First-principles data

compound, symmetry, method, Vzz at the Mn nucleus [×10²¹ V/m²], EFG asymmetry parameter η at the Mn site, absolute value of the nuclear quadrupole coupling constant of manganese [MHz], highest Mn NQR frequency [MHz]
Ca4MnFe3Si10O30, P1, r2SCAN+U, -6.26, 0.41, 49.9, 14.5